monoclinic C₂H₄O₆P₂Sn₂ in P2₁/c by r2SCAN+rVV10 → elastic constant (C44) 19.0 GPa, elastic constant (C55) 27.0 GPa, elastic constant (C66) 29.3 GPa, elastic constant (C15) 10.6 GPa, elastic constant (C25) 7.5 GPa, elastic constant (C35) 11.3 GPa
orthorhombic Mg₂Ag₃Zn₃ in Pmmm by DFT-r2SCAN → elastic constant (C11) 114 GPa, elastic constant (C12) 54.5 GPa, elastic constant (C13) 79.7 GPa, elastic constant (C22) 118 GPa, elastic constant (C23) 75.2 GPa, elastic constant (C33) 84.3 GPa
monoclinic C₁₃H₁₇BrO₃ in P2₁ by r2SCAN+rVV10 (remark: elastically unstable) → elastic constant (C44) 0.9 GPa, elastic constant (C55) 9.0 GPa, elastic constant (C66) 3.4 GPa, elastic constant (C15) -0.8 GPa, elastic constant (C25) -0.4 GPa, elastic constant (C35) -6.3 GPa
monoclinic Y₂Bi₂O₇ in P2₁ by DFT-r2SCAN → elastic constant (C46) 2.0 GPa